First-principles data

r2SCAN+rVV10 run on CuBS2 (I-42d) finished: density = 4.12 g/cm³, energy above competing phases = -23 meV/atom, cohesive energy = 4.61 eV/atom